PET-OMat-S+D3(BJ) (machine-learned potential) predicts that AlBN2 [P-4m2] has a volume of the unit cell (Z = 1) of 32.22 Å³.